Crystal; Space group; Case; lab value; Theory; Remark; Result
InAl2SnS6; C2/c; -; -; DFT-r2SCAN; metallic, and in good metals electrons carry most of the heat; "K/μ 2.52; longitudinal sound velocity 5.24 km s⁻¹; vt 2.67 km s⁻¹; average sound speed v_avg 2.99 km s⁻¹; Debye temperature TD 317 K; minimum phonon thermal conductivity 0.75 W m⁻¹ K⁻¹"
Cu2HfSe3; C2/m; interstitial Hf, in the growth that favours it most; -; r2SCAN with HSE06 band edges; -; "formation energy (charge +4, Fermi level at VBM) 1.06 eV; formation energy (charge +3, Fermi level at VBM) 1.78 eV"
base-centered orthorhombic (BCO) TiNi; -; Cu as a dilute alloying solute; -; DFT-r2SCAN; it replaces Ni; "enthalpy of solution at saturation 0.25 eV; solute relaxation volume 2.1 Å³ per solute atom"
K₄NaHg₃F₁₂; Im-3m, #229; -; -; DFT-r2SCAN; -; D(EF) 0.26 per eV per atom
ordered Ba₀.₂₅Sr₀.₇₅O; Pm-3m, #221; (1 0 0) slab, Sr₂O₂-terminated, with BaSrO₂ beneath, from the bulk band edges; -; DFT-HSE06; -; CBM depth below vacuum 0.25 eV
Zn₂AlTaN₄; I-42m, #121; temperature: 300; -; DFT-HSE06; -; "BTE-calculated κ_latt in the direction of easiest heat flow at 300 K (DFT-HSE06) 45.58 W m⁻¹ K⁻¹; mean phonon thermal conductivity κph at 300 K for isotopically pure material (Boltzmann transport, HSE06) 45.88 W m⁻¹ K⁻¹; proportion of heat-carrying phonon scattering due to 4-phonon interactions at 300 K (Peierls-Boltzmann equation, HSE06 hybrid functional) 4.0 %; Λ50 at 300 K (phonon BTE, HSE06) 242.3 nm; κ_lat (a axis, 300 K, HSE06 BTE) 45.58 W m⁻¹ K⁻¹; lattice thermal conductivity along the b axis at 300 K from the Boltzmann transport equation with HSE06 45.58 W m⁻¹ K⁻¹"
rock-salt PbSe; Fm-3m; neutral Pb vacancy, Pb-rich; -; r2SCAN+rVV10; -; "formation energy before relaxation 2.36 eV; change in net magnetic moment 0.0 μB"
Fe₄Ir₂AlSi; P-4m2, #115; -; -; DFT-r2SCAN; -; "imaginary dielectric function ε2 (interband only) at 3 eV 12; imaginary dielectric function ε2 (interband only) at 5 eV 9.2"
C₇H₈S₃; P2₁2₁2₁, #19; -; -; r2SCAN+rVV10; -; "C 2p orbital occupancy per atom 3.2; H 1s orbital occupancy per atom 0.7; VBM-referenced center of mass of the occupied H 1s partial DOS -5.80 eV; S 3p orbital occupancy per atom 4.0; VBM-referenced center of mass of the occupied S 3p partial DOS -3.09 eV"
TlReCl₆; R-3, #148; -; -; r2SCAN+rVV10; -; "intraband plasma frequency 1.10 eV; √⟨v_F²⟩ 1.41 ×10⁵ m/s; product of electrical resistivity ρ and carrier mean free path λ 60.7 ×10⁻¹⁶ Ω m²; ħω_p,min 0.99 eV; maximum plasma frequency 1.28 eV; resistivity scaling figure of merit ρλ for the best axis 45.7 ×10⁻¹⁶ Ω m²"
WMo7; I4/mmm; -; -; DFT-PBEsol; -; bulk elastic modulus 285 GPa
MgSe; R3m, #160; p-type carriers; -; HSE06 + spin-orbit coupling; -; "peak τ-scaled power factor σS²/τ at 300 K 8.4 ×10¹⁰ W/(m K² s); peak τ-scaled power factor σS²/τ at 600 K 20 ×10¹⁰ W/(m K² s); peak τ-scaled power factor σS²/τ at 900 K 34 ×10¹⁰ W/(m K² s)"
Zr₃N; R-3c, #167; neutral vacant N site (Va_N), cell size N_atoms = 32; -; MS0; -; density of states within about 0.4 eV of the Fermi energy 0.764 states/eV per atom
Co₂AuSi₄; R-3m, #166; Li-on-Au substitution (Li_Au), 1 out of 4; -; DFT-HSE06; -; density of states within about 0.4 eV of the Fermi energy 0.294 states/eV per atom
Sr₂YTaO₆; P2₁/c, #14; p-type carriers; -; r2SCAN + spin-orbit coupling; The holes are so heavy that they may hop rather than move in bands, which the calculation assumes; "Seebeck coefficient at 300 K and a carrier concentration of 1e+18 cm⁻³ 801 uV/K; Seebeck coefficient at 300 K and a carrier concentration of 1e+19 cm⁻³ 603 uV/K; Seebeck coefficient at 300 K and a carrier concentration of 1e+20 cm⁻³ 405 uV/K; Seebeck coefficient at 300 K and a carrier concentration of 1e+21 cm⁻³ 208 uV/K"
Ag₂GeTeS₂; Imm2, #44; -; -; r2SCAN + spin-orbit coupling; The undoped crystal's own electrons and holes change the coefficient by 10 μV/K or more up to 10¹⁸ per cm³ at 600 K and up to 10¹⁹ at 900 K, and the second set's often at heavier doping and lower temperature too. Those values, of which some even have their sign reversed, hang on the gap, and on giving electrons and holes the same relaxation time. r2SCAN usually makes a gap too narrow. HSE06 gives these bands a gap of 0.97 eV; "Seebeck coefficient Sc of the undoped material at 300 K -420 uV/K; Seebeck coefficient Sc of the undoped material at 600 K -169 uV/K; Seebeck coefficient Sc of the undoped material at 900 K -53 uV/K"
Mg5Zn2AlSbTe7; Pmm2; -; -; r2SCAN+rVV10; -; "D_calc 4.27 g/cm3; formation energy with respect to competing phases 18 meV/atom; cohesive energy of the solid 3.07 eV per atom"
Ti₂N₂O; I4/mmm, #139; -; -; DFT-PBEsol; doubtful; static εr 33.2
YScIn₂Te₄; P2/m, #10; -; -; r2SCAN+rVV10; -; N(EF) with SOC 0.08 per eV per atom
C4P2F12; P-1; -; -; the RPA on formation and cohesion (on r2SCAN's orbitals); -; "atomisation energy per atom within the random phase approximation (RPA) 3.84 eV per atom; formation energy in the random phase approximation -1.40 eV per atom"
Y₂WIr₃; P6₃/mmc, #194; -; -; DFT-r2SCAN; -; volume per atom 18.3 Å3/atom
Pt₈Cu₂Sn; C2/m, #12; -; -; DFT-r2SCAN; -; "imaginary dielectric function ε2 (interband only) at 3 eV 12; imaginary dielectric function ε2 (interband only) at 5 eV 5.8"
Sr4MgFe3O12; Im-3m; -; -; r2SCAN+U; -; "free-carrier plasma energy without interband screening 2.79 eV; opaque-surface solar absorptance α_sol 67 %; fraction of daylight transmitted by a 10-nm-thick film 57 %; avg. Im ε_inter for λ from 800 to 2500 nm 5.1"
La₄BiCl₅; C2/m, #12; -; -; r2SCAN+rVV10; -; N(EF) with SOC 0.43 per eV per atom
LiHfNiGa; F-43m, #216; -; -; DFT-r2SCAN; -; conduction-band effective mass 1.00 m0
RbAuPaSe₃; Cmcm, #63; -; -; r2SCAN+rVV10; -; "mean Bader atomic volume of rubidium 27.2 Å3; mean Bader atomic volume of gold 24.0 Å3; mean Bader atomic volume of protactinium 20.9 Å3; mean Bader atomic volume of selenium 32.8 Å3"
P4/mmm Ba2Nb5O9(001) on R-3c IrF3(10-11); -; -; -; r2SCAN+rVV10; -; "shortest interatomic distance across the interface 1.96 Å; interface dipole Δ -5.21 eV"
wurtzite-stannite Cu2HgGeS4; Pmn21; N on S's site, site 2a at 0 0.71 0.65, in the growth that favours it most; -; r2SCAN with HSE06 band edges; -; defect formation energy at mid-gap 2.88 eV
In₄(P₂S₆)₃; P2₁/c, #14; (1 0 -1) slab, terminated by S (out of In₂P₂S₆), with PS₃ (out of InP₂S₆), InPS₃ (out of InP₂S₆), In₂P₂S₅ (out of In₂P₂S₆) and InP₂S₆ beneath, from the bulk band edges; -; DFT-HSE06; -; valence band maximum below the vacuum level 7.04 eV
LiH2SI; Pmma; -; -; r2SCAN shifted to the HSE06 gap + spin-orbit coupling; -; "index of refraction along a at a wavelength of 589 nm 1.83; b-axis refractive index at 589 nm 1.96; c-axis refractive index at 589 nm 2.05"
K₂Al₂Sb₂O₇; P-3m1, #164; at 300 kelvin; -; DFT-r2SCAN; -; 50% quantile of the κL-weighted phonon frequency distribution 62 cm^-1
Heusler MnCo₂Sn; -; -; saturation moment per atom 1.24 μB (low temperature compared to Tc, SQUID magnetometry); PBEsol+SOC; -; magnetization M 1.26 μB/atom